formula  symmetry  case  theory  remark  result  expt.
tetragonal Zn4W2Ti3Sc3  I4/mmm, #139  -  r²SCAN  doubtful: the cell and its end members may not have kept one structure  energy relative to the composition-weighted average of Ti3WZn2 and Sc3WZn2 in their P4/mmm forms 15.20 meV/atom  -
hexagonal PbS  P63mc, #186  biaxial ε∥ = +1%, (0001) plane  r2SCAN+rVV10  -  conduction-band effective mass 0.21 m_0  unstrained PbS (halite, Fm-3m): electron mass 0.16 m_e (density-of-states)
ThIrSi3  I4mm  neutral H interstitial, under -2% of biaxial strain in the (001) plane (on the ordered crystal's own axes), 25-atom cell  GGA-PBEsol  -  D(E) averaged from about 0.4 eV below to about 0.4 eV above EF 0.387 states/eV per atom  -
hexagonal In3AgCa3Si2  P-62m, #189  -  r²SCAN  -  ε1 at 633 nm 9.9; absorptive part ε2 of the complex permittivity for 633 nm light 31  -
tetragonal Fe6Ge2N  P4/mmm, #123  -  r²SCAN  -  average volume per atom 12 Å³/atom  -
cubic Co4NiTa  F-43m, #216  -  DFT-LDA  -  net magnetization 0.6 μB per atom  -
monoclinic Bi3SbS6  P21/m, #11  -  r2SCAN+rVV10  -  ratio of bulk modulus to shear modulus 2.91; longitudinal sound velocity 2.86 km/s; transverse acoustic velocity 1.39 km/s; average sound velocity 1.56 km/s; Debye temp. 157 K; minimum lattice thermal conductivity 0.36 W/(m K)  -
(10-12)-oriented hexagonal Sr3BO3P surface  P63/mmc, #194  -  r2SCAN+rVV10  -  E_surf 1.0 J m-2  -
Ag4AuZn3  Pmm2  -  r²SCAN  -  unscreened Drude plasma frequency ħω_p 7.73 eV; unscreened plasma energy (minimum over polarisation directions) 7.20 eV; plasmonic FOM (−Re ε/Im ε) at 633 nm 2.1; solar absorptance of an opaque sample 19 %; fraction of daylight transmitted by a 10-nm-thick film 37 %; energy width ΔE of the hyperbolic window 0.00 eV  -
orthorhombic ReYbO3  Pnma, #62  -  r²SCAN  -  energy above the hull (EAH) 207 meV/atom; cohesive energy (E_coh) 5.93 eV atom⁻¹; ρ 11.58 g/cc; ΔHf (incl. SOC) -2.305 eV atom⁻¹  -
C12H8CuN6O7  C2/c  -  r2SCAN+rVV10  -  mean Bader atomic volume of copper 9.9 Å3; mean Bader atomic volume of carbon 9.7 Å3; mean Bader atomic volume of oxygen 15.0 Å3; mean Bader atomic volume of nitrogen 10.5 Å3; mean Bader atomic volume of hydrogen 5.8 Å3  -
triclinic V2NiF12  P-1, #2  -  r2SCAN+U+rVV10  -  spin splitting between the valence band edges 0.30 eV; energy separation between the spin-up and spin-down conduction band minima 0.03 eV  -
rhombohedral Rh3Zn2MgO8  R-3m, #166  -  r²SCAN  -  shear modulus G 66.5 GPa; E-modulus 178 GPa; Poisson's ratio (μ) 0.34; ρ 6.47 g/cc; bulk modulus 184 GPa; universal elastic anisotropy index 0.21  -
PdIrF6  R-3  -  r²SCAN  -  relative change in magnetic moment per unit volumetric strain, (dM/M)/(dV/V) 0.32; bulk modulus 37.1 GPa  -
triclinic RbCsHOCl  P1, #1  biaxial ε∥ = -0.75%, (001) plane  HSE  -  lowest ω_opt(Γ) (< 0 if imaginary) 34.19 cm⁻¹  -
RbNaNb2O6  Pm  -  DFT-LDA  doubtful: it includes the strain energy of another functional's geometry  formation energy -2.9 eV atom⁻¹  -
Cr6SnGe  P-6m2  1 + 1 superlattice  RPA@r2SCAN  -  formation energy 0.2 eV atom⁻¹  -
CsRbO2  P-62m  -  full matrix elements in PBEsol, on HSE06's bands  -  electron mobility μe (full matrix elements) 13 cm²/Vs  -
orthorhombic CoLa2O5  Pnma, #62  -  r2SCAN+U  -  calculated E_gap 0.0 eV  -
monoclinic C16H14O6Zn  P21, #4  -  r2SCAN+rVV10  -  nearest-neighbour H–O distance 0.98 Å; nearest-neighbour H–C distance 1.08 Å; nearest-neighbour C–O distance 1.25 Å; smallest carbon–carbon separation d_min 1.38 Å; nearest-neighbour Zn–O distance 1.95 Å  -
tetragonal Ta2Si3C4Ge  I-4m2, #119  -  PET-OMat-S (machine-learned potential)  without LO-TO splitting  highest phonon wavenumber at q = 0 (without LO–TO splitting) 733 cm⁻¹  -
Sc2FeGa3  P-1  -  r²SCAN  -  product of resistivity and electron mean free path along the least favourable axis 45.5 ×10⁻¹⁶ Ω m²  -
cubic ReScRa2O6  Fm-3m, #225  -  r²SCAN  -  density of states at the Fermi level 0.41 per eV per atom  -
2H-AlAuO2  P63/mmc, #194  -  r²SCAN  -  ρ 9.55 g/cc; cohesive energy (E_coh) 5.26 eV atom⁻¹  -